Simulation summary

Within DFT-r2SCAN, NiCuIn4 (P4/mmm) is found to have a formation enthalpy of -0.1 eV atom⁻¹.
GeRa4Se8Si (Pmc21) was studied in DFT-HSE06, where its theoretical band gap equals 2.5 eV.
Within DFT-r2SCAN, CaPt4Y3 (I4/mmm) is found to have a formation enthalpy of -1.2 eV atom⁻¹.
the K3NS2O6·H2O (001) surface (P-1) (H termination above KO, from the bulk band edges) was studied in DFT-HSE06, where its surface electron affinity equals 0.3 eV.